[r2SCAN+rVV10] Ge₁₅In₁₆RuTe₄₈ (P31m): unit cell volume (80 atoms) = 2542 Å³
[PET-OMat-S (machine-learned potential)] As₂AuIn (C2/m): conventional cell volume (Z = 2) = 186.3 Å³